Calculated properties

Formula, Symmetry, Case, Method, Lowest optical phonon at the zone centre (negative if imaginary) [cm⁻¹]
La2Se3, R-3c, -, PBEsol, 44.05
InGa₃NP₂As, "Pmm2, #25", (001) plane strained biaxially by -3%, PBEsol, 67.93